First-principles data

HSE06 run on CHfInTiV (Pmmm, #47) finished: N(E) within ~0.4 eV of EF = 0.396 states/eV per atom
r²SCAN-L run on Ca2Pt3Sn (R-3m, #166), point defect Au_Pt, substitution level 1/12 finished: N(E) within ~0.4 eV of EF = 0.439 states/eV per atom
OFR2 run on C7GeSi8 (Pmm2, #25) finished: N(E) within ~0.4 eV of EF = 0.067 states/eV per atom
HSEsol run on Mg3Rh4V (R-3m, #166), point defect Fe_Rh (next to 7 Mg, 6 Rh and 1 V), substitution level 1/16 finished: N(E) within ~0.4 eV of EF = 0.350 states/eV per atom
rev-vdW-DF2 run on BiHfZr (I4mm, #107) finished: N(E) within ~0.4 eV of EF = 0.737 states/eV per atom
GAM run on S5Te3TiW3 (P3m1, #156) finished: N(E) within ~0.4 eV of EF = 0.315 states/eV per atom
r2SCAN run on Nb11W (Immm, #71), -0.75% [010] uniaxial strain finished: N(E) within ~0.4 eV of EF = 1.268 states/eV per atom, strain energy Es = 0.213 meV atom⁻¹, tension-positive uniaxial stress = -0.426 GPa
PBEsol run on Sc3Ni2Cu (P-3m1), -2.4% biaxial strain in the (0001) plane, other dimensions held finished: N(E) within ~0.4 eV of EF = 0.690 states/eV per atom, strain energy Es = 15.40 meV atom⁻¹, average of the two in-plane principal stresses (tension taken as positive) = -7.000 GPa
rev-vdW-DF2 run on AlPt5Zn2 (Pbam, #55), point defect Au_Pt (next to 1 Al, 7 Pt and 4 Zn), substitution level 1/20 finished: N(E) within ~0.4 eV of EF = 0.347 states/eV per atom
r2SCAN run on HfSc14Ti (Amm2, #38), neutral point defect Ti_i, supercell of 32 atoms finished: N(E) within ~0.4 eV of EF = 1.396 states/eV per atom
r2SCAN run on O3Ti2 (Immm, #71) finished: N(E) within ~0.4 eV of EF = 0.502 states/eV per atom
rVV10 run on Hf4S4SeTe3 (P3m1, #156), point defect O_S (site 2 of 4), substitution level 1/12 finished: N(E) within ~0.4 eV of EF = 0.292 states/eV per atom
HSE06 run on fluorite-type Al2Pt, point defect Lu_Pt, substitution level 1/16 finished: N(E) within ~0.4 eV of EF = 0.315 states/eV per atom
r2SCAN run on Zr4TiNbN6 (Amm2) finished: N(E) within ~0.4 eV of EF = 0.335 states/eV per atom
vdW-DF-cx run on Y3Li4Ge4 (Immm), on the lattice of Y3Cu4Ge4 finished: N(E) within ~0.4 eV of EF = 0.241 states/eV per atom
BEEF-vdW run on Sc6AsPS4 (C2/m) finished: N(E) within ~0.4 eV of EF = 0.483 states/eV per atom, ΔH_mix relative to Sc3AsS2 (P-3m1) and Sc3PS2 (P-3m1) = 1.428 meV atom⁻¹
HSE06 run on MgLa2Al (P4/mmm), neutral La-on-Al antisite, 32-atom cell finished: N(E) within ~0.4 eV of EF = 0.672 states/eV per atom
HSEsol run on AlHf9In2 (P4/mmm, #123) finished: N(E) within ~0.4 eV of EF = 0.656 states/eV per atom
BEEF-vdW run on Al6CuNi5 (Immm) finished: N(E) within ~0.4 eV of EF = 0.435 states/eV per atom, ΔH_mix relative to AlCu (P6/mmm) and AlNi (P6/mmm) = -3.778 meV atom⁻¹
HSE06+D3(BJ) run on Hf3S2SeTaTe5 (Pm, #6), (010) biaxial strain, ε = -1.5% finished: N(E) within ~0.4 eV of EF = 0.290 states/eV per atom, strain energy Es = 3.363 meV atom⁻¹, average of the two in-plane principal stresses (tension taken as positive) = -1.468 GPa
HSE06 run on C54 Si2Ti (Fddd, #70) finished: N(E) within ~0.4 eV of EF = 0.290 states/eV per atom
HSE06 run on Zr4C2O (P-1) finished: N(E) within ~0.4 eV of EF = 0.255 states/eV per atom